PbFCl-type NdSeF, n-type carriers / HSE06 / thermopower at 600 K for a doping level of 1e+18 cm⁻³: -471 uV/K / thermopower at 600 K for a doping level of 1e+19 cm⁻³: -276 uV/K / thermopower at 600 K for a doping level of 1e+20 cm⁻³: -108 uV/K
LiBaSb (P63/mmc), holes / HSE06 + spin-orbit coupling / thermopower at 600 K for a doping level of 1e+18 cm⁻³: 490 uV/K / thermopower at 600 K for a doping level of 1e+19 cm⁻³: 296 uV/K / thermopower at 600 K for a doping level of 1e+20 cm⁻³: 126 uV/K
Hf3GeO8 (P-43m), holes in the valence band / r²SCAN + spin-orbit coupling (remark: The holes are so heavy that they may hop rather than move in bands, which the calculation assumes) / thermopower at 600 K for a doping level of 1e+18 cm⁻³: 896 uV/K / thermopower at 600 K for a doping level of 1e+19 cm⁻³: 697 uV/K / thermopower at 600 K for a doping level of 1e+20 cm⁻³: 499 uV/K / thermopower at 600 K for a doping level of 1e+21 cm⁻³: 299 uV/K
Mg2BaO3 (Immm), holes in the valence band / HSE06 + spin-orbit coupling / thermopower at 600 K for a doping level of 1e+18 cm⁻³: 670 uV/K / thermopower at 600 K for a doping level of 1e+19 cm⁻³: 473 uV/K / thermopower at 600 K for a doping level of 1e+20 cm⁻³: 290 uV/K / thermopower at 600 K for a doping level of 1e+21 cm⁻³: 174 uV/K
KSbB2O6 (Cc), electrons / r²SCAN + spin-orbit coupling / thermopower at 600 K for a doping level of 1e+18 cm⁻³: -529 uV/K / thermopower at 600 K for a doping level of 1e+19 cm⁻³: -332 uV/K / thermopower at 600 K for a doping level of 1e+20 cm⁻³: -152 uV/K / thermopower at 600 K for a doping level of 1e+21 cm⁻³: -45 uV/K
Ag3AsS4 (silver tetrathioarsenate) (Pmn2_1), n-type carriers / r²SCAN + spin-orbit coupling (remark: The undoped crystal's own electrons and holes change the coefficient by 10 μV/K or more up to 10¹⁸ per cm³ at 900 K, and the second set's often at heavier doping and lower temperature too. Those values hang on the gap, and on giving electrons and holes the same relaxation time. r2SCAN usually makes a gap too narrow. HSE06 gives these bands a gap of 1.56 eV) / thermopower at 600 K for a doping level of 1e+18 cm⁻³: -372 uV/K / thermopower at 600 K for a doping level of 1e+19 cm⁻³: -188 uV/K / thermopower at 600 K for a doping level of 1e+20 cm⁻³: -68 uV/K
DyCuSn (P63/mmc), holes / HSE06 / thermopower at 600 K for a doping level of 1e+18 cm⁻³: -7 uV/K / thermopower at 600 K for a doping level of 1e+19 cm⁻³: -7 uV/K / thermopower at 600 K for a doping level of 1e+20 cm⁻³: -7 uV/K / thermopower at 600 K for a doping level of 1e+21 cm⁻³: -8 uV/K
Ga2SrP2 (R-3m), holes in the valence band / HSE06 + spin-orbit coupling / thermopower at 600 K for a doping level of 1e+18 cm⁻³: 375 uV/K / thermopower at 600 K for a doping level of 1e+19 cm⁻³: 200 uV/K / thermopower at 600 K for a doping level of 1e+20 cm⁻³: 70 uV/K